Simulation summary

* cubic Ba2TiSnO6 (Fm-3m): rigid-ion Morse (force field) volume of the conventional unit cell 536.0 Å³, number of formula units Z 4
* rhombohedral BaLu2Te4 (R-3m): r2SCAN+rVV10 volume of the conventional unit cell (hexagonal axes) 741.1 Å³, number of atoms in the cell 21